DFT results

Crystal	Symmetry	Functional	Isochoric specific heat capacity (298 K) [J g⁻¹ K⁻¹]
BaS$_3$	#113	r²SCAN+rVV10	0.388
hexagonal Tb(OH)$_3$	-	DFT-r2SCAN	0.521
La$_2$MoSiO$_8$	#14	DFT-r2SCAN	0.415
Zn$_3$In$_2$F$_8$	#12	r²SCAN+rVV10	0.501
La$_4$O$_4$S$_3$	#38	DFT-r2SCAN	0.336
K$_2$Zn$_4$Mn$_2$Si$_4$O$_{15}$	#44	r²SCAN+U	0.605
CoZr6Cl15	Im-3m	DFT-r2SCAN	0.447
MgCd$_2$ZnSe$_4$	#82	r²SCAN+rVV10	0.300
fingerite (Cu$_{11}$V$_6$O$_{26}$)	-	DFT-r2SCAN	0.570
Ti(N3)Cl3	P-1	r²SCAN+rVV10	0.694
CdI2-type MgI$_2$	-	r²SCAN+rVV10	0.260
NiRuF6	R-3	r²SCAN+U	0.595